{"compound": "AlTlBiAsTe4", "space_group": "P2/m", "method": "DFT-PBEsol", "B_0 [GPa]": 42}
{"compound": "murdochite-type MnMg6O8", "method": "BEEF-vdW", "average volume per atom [A^3/atom]": 10}
{"compound": "GaAgTeSe", "space_group": "I212121", "system": "conduction-band electrons", "method": "r2SCAN+SOC", "remark": "The undoped crystal's own electrons and holes change the coefficient by 10 μV/K or more up to 10¹⁸ per cm³ at 900 K, and the second set's often at heavier doping and lower temperature too. Those values hang on the gap, and on giving electrons and holes the same relaxation time. r2SCAN usually makes a gap too narrow. HSE06 gives these bands a gap of 1.18 eV", "thermopower S with 1e+18 carriers/cm³ at 600 K [μV/K]": -288, "thermopower S with 1e+19 carriers/cm³ at 600 K [μV/K]": -124, "thermopower S with 1e+20 carriers/cm³ at 600 K [μV/K]": -47}
{"compound": "bilayer Re3Se4Cl", "method": "r2SCAN+rVV10", "remark": "this method failed a lab check: normal stiffness", "perpendicular interlayer spring constant per unit area (k_⊥) [GPa/nm]": 50.0}
{"compound": "C4H5NO3", "space_group": "P212121", "system": "at 4 GPa", "method": "rVV10", "calculated lowest direct band-gap energy E_dir [eV]": 3.881}
{"compound": "EuZn2Ge2", "space_group": "P4/nmm", "method": "DFT-r2SCAN", "average atomic basin volume of europium from Bader analysis [Å^3]": 20.2, "average atomic basin volume of zinc from Bader analysis [Å^3]": 15.8, "average atomic basin volume of germanium from Bader analysis [Å^3]": 22.9}
{"compound": "BaTiV2O8", "space_group": "P-3m1", "system": "(10-10) surface, 14.3 Å film", "method": "DFT-HSE06", "VBM depth below vacuum [eV]": 8.7}
{"compound": "t-HfO2", "system": "uniaxially strained by +2% along [110]", "experimental value": "unstrained HfO2 (phase not stated): electronic permittivity = 4 (from refractive index squared), refractive index = 2.122 (at 589 nm)", "method": "DFT-PBEsol", "wavenumber of the lowest-lying optical phonon at the Brillouin zone centre (negative if imaginary) [cm⁻¹]": 44.84, "ε_∞ (isotropic average)": 5.189, "n_avg (long-wavelength limit, mean over directions)": 2.278}
{"compound": "ordered Ni3Ga0.5Al1.5", "space_group": "P21/m", "method": "DFT-r2SCAN", "3d-projected local density of states at the Fermi level per eV per nickel atom": 0.62, "4s-projected local density of states at the Fermi level per eV per gallium atom": 0.052, "4p-projected local density of states at the Fermi level per eV per gallium atom": 0.28, "3p-projected local density of states at the Fermi level per eV per aluminum atom": 0.24}
{"compound": "V", "space_group": "Im-3m", "method": "DFT-r2SCAN", "vibrational free energy at 50 K [meV atom⁻¹]": 33, "vibrational free energy at 100 K [meV atom⁻¹]": 30, "vibrational free energy at 200 K [meV atom⁻¹]": 14, "vibrational free energy at 298 K [meV atom⁻¹]": -14, "vibrational free energy at 600 K [meV atom⁻¹]": -140, "vibrational free energy at 1000 K [meV atom⁻¹]": -366}
{"compound": "Ba4Ru3O10", "space_group": "Cmce", "method": "DFT-r2SCAN", "single-crystal elastic constant C66 [GPa]": 44.0}
{"compound": "Mg6SeTe5", "space_group": "R3", "method": "DFT-PBEsol", "average volume per atom [A^3/atom]": 32}
{"compound": "α-P3N5", "space_group": "C2/c", "system": "H interstitial, optimal growth conditions for forming the defect", "method": "r2SCAN with HSE06 band edges", "midgap formation energy [eV]": 1.48}
{"compound": "GaZn3Ir4", "space_group": "I4/mmm", "method": "DFT-r2SCAN", "electric field gradient (EFG) V_zz at gallium nuclei [×10²¹ V/m²]": 0.05, "asymmetry parameter of the electric field gradient at Ga": 0.00, "absolute value of eQV_zz/h at the gallium nucleus [MHz]": 0.214, "highest Ga NQR frequency [MHz]": 0.107}
{"compound": "HgAg2TeBr2", "space_group": "Cmc21", "method": "r2SCAN+rVV10", "distance to the convex hull [meV atom⁻¹]": 33, "atomization energy per atom [eV/atom]": 2.43, "mass per unit volume [g/cc]": 6.97, "ΔE_f with SOC [eV/atom]": -0.332}
{"compound": "AgRhMg4", "space_group": "P4/mmm", "method": "DFT-r2SCAN", "ab-plane electron-phonon resistivity at 300 K [micro-ohm cm]": 5.626, "300 K lattice-scattering resistivity along c [micro-ohm cm]": 6.886, "λ": 0.182, "300 K electron mean free path [nm]": 24.90}
{"compound": "Ti5Si4", "space_group": "P41212", "method": "DFT-r2SCAN", "g(E_F) [per eV per atom]": 0.60}
{"compound": "AlMnCa2O5", "space_group": "Ima2", "method": "DFT-r2SCAN", "spontaneous magnetization [T]": 0.43, "spin polarization at the Fermi level [%]": 100}
{"compound": "MgCdZnO3", "space_group": "P-3m1", "system": "-1% uniaxial strain along [0001]", "method": "DFT-PBEsol", "calculated E_g [eV]": 1.1}
{"compound": "Ba2Au2In", "space_group": "Cmmm", "method": "DFT-r2SCAN", "5d-projected local density of states at the Fermi level per eV per barium atom": 0.63, "5d-projected local density of states at the Fermi level per eV per gold atom": 0.054, "5s-projected local density of states at the Fermi level per eV per indium atom": 0.037, "5p-projected local density of states at the Fermi level per eV per indium atom": 1.10}
{"compound": "Pbcn MgNb2O6(010) on P3221 SiO2(01-11)", "method": "r2SCAN+rVV10 with HSE06 band edges", "valence band step from SiO2 to MgNb2O6 [eV]": 0.331, "conduction band step from SiO2 to MgNb2O6 [eV]": -2.35}
{"compound": "Ir3Ta", "space_group": "P63/mmc", "method": "DFT-r2SCAN", "ΔH_f [eV/atom]": -0.7}
{"compound": "InSr2Ba", "space_group": "Immm", "method": "DFT-r2SCAN", "net magnetic moment μ [μB/atom]": 0.2}
{"compound": "Pd2Ca5", "space_group": "C2/c", "method": "DFT-r2SCAN", "bare plasma frequency ω_pl [eV]": 2.73, "v_F,rms [×10⁵ m/s]": 3.81, "λ × ρ_0 [×10⁻¹⁶ Ω m²]": 27.1, "lowest plasma frequency ω_p [eV]": 2.36, "largest intraband plasma frequency [eV]": 3.08, "ρλ product along the best axis [×10⁻¹⁶ Ω m²]": 22.6}